compound  symmetry  case  functional  calculated bandgap [eV]
NiK4O4  C2/m  spins alternating (110) planes  DFT (PBEsol)  0.00
Mn5GePo3  P4/nmm  -  HSE06 hybrid DFT  0.98